Computed values

monoclinic lithium strontium vanadate (P2₁/c) by r2SCAN → volume of the conventional unit cell 379.7 Å³, number of atoms in the cell 28
cubic Cu1 Hf1 Mg1 Zn1 (F4̄3m) by optPBE-vdW → volume of the conventional unit cell 268.7 Å³, number of atoms in the cell 16
3C-SiC (F-43m) by SevenNet-l3i5 (machine-learned potential) → volume of the conventional unit cell (8 atoms) 84.04 Å³
ScBe2 (P6/mmm) by r2SCAN → volume of the conventional unit cell (Z = 1) 41.40 Å³, volume per atom 13.80 Å³